Computed values

Crystal & Symmetry & Functional & Result \\
\hline
higher manganese silicide Mn$_{15}$Si$_{26}$ & - & DFT (LDA) & cell volume V (Z = 4) 1866 Å³ \\
MgFePd & Imma & DFT-PBE & cell volume V (12 atoms) 190.2 Å³ \\
W-Ti compound W$_3$Ti & Pm-3n & DFT (LDA) & cell volume V 123.6 Å³; number of formula units Z 2 \\
lead hafnium zirconium oxide (Pb$_2$HfZrO$_6$) & Fm-3m & SevenNet-l3i5 (machine-learned potential) & cell volume V 585.3 Å³; number of formula units Z 4; volume per atom 14.63 Å³ \\
Na$_6$S$_2$Se & I4/mmm & OFR2 & cell volume V (Z = 2) 419.7 Å³ \\
Ta-Nb-W compound Ta$_4$NbW$_5$ & P4/mmm & PET-OMAD-S (machine-learned potential) & cell volume V 165.2 Å³; number of formula units Z 1; volume per atom 16.52 Å³ \\
PKU-5 (Al4B6O15) & - & r2SCAN0 & cell volume V (hexagonal axes) 721.5 Å³; number of atoms in the cell 75 \\
iron vanadium molybdenum oxide (FeVMoO$_7$) & R-3 & r2SCAN+U & cell volume V (hexagonal axes, Z = 6) 1058 Å³ \\
ClFLaO$_{11}$Ta$_2$W$_2$ & P2$_1$/m & r2SCAN+D4 & cell volume V (36 atoms) 548.3 Å³ \\
Si3Ge & Fmm2 & GFN1-xTB (tight binding) & cell volume V 379.2 Å³; number of formula units Z 4 \\
calcium aluminum telluride (CaAl$_2$Te$_4$) & P-42m & DFT-HSE06 & cell volume V (7 atoms) 258.5 Å³; volume per atom 36.93 Å³ \\
potassium niobium oxide (KNbO$_3$) & Pm-3m & LAK & cell volume V (Z = 1) 64.96 Å³ \\
La-Fe-Ga compound La$_2$Fe$_3$Ga$_9$ & Cmcm & DFT-r2SCAN & cell volume V (56 atoms) 982.2 Å³ \\
CsAlO2 & Fd-3m & PET-MAD-S 1.6 (machine-learned potential) & cell volume V (32 atoms) 535.7 Å³; volume per atom 16.74 Å³ \\
Mg-Sc compound Mg$_5$Sc$_3$ & Cmmm & DFT-PBEsol & cell volume V (16 atoms) 359.8 Å³ \\
WCr2 & Fd-3m & DFT-PBEsol & cell volume V 305.2 Å³; number of formula units Z 8 \\
CrLiNaSe$_4$Ti & P2/m & DFT-PBEsol & cell volume V 154.9 Å³; number of formula units Z 1; volume per atom 19.36 Å³ \\
lithium bromide (LiBr) & P6$_3$/mmc & PET-OMAD-S (machine-learned potential) & cell volume V 78.94 Å³; number of atoms in the cell 4 \\
CsRb2CrF6 & Fm-3m & DFT-r2SCAN & cell volume V (Z = 4) 806.7 Å³; volume per atom 20.17 Å³ \\
PbCaSn2O6 & P4/mmm & MACE-MPA-0 (machine-learned potential) & cell volume V (Z = 1) 136.7 Å³ \\
francium lutetium sulfide (FrLuS$_2$) & P6$_3$/mmc & r2SCAN+D3(BJ) & cell volume V 224.8 Å³; number of atoms in the cell 8 \\
B$_3$Ba$_6$BiS$_{12}$ & P2$_1$/c & SCAN & cell volume V (Z = 4) 2273 Å³; volume per atom 25.83 Å³ \\
zirconium aluminum nitride (ZrAlN$_2$) & I4$_1$/amd & DFT-HSE06 & cell volume V 165.8 Å³; number of atoms in the cell 16 \\
Fe-Pt-Ni compound FePtNi$_6$ & P4/mmm & DFT-PBE & cell volume V 93.37 Å³; number of formula units Z 1 \\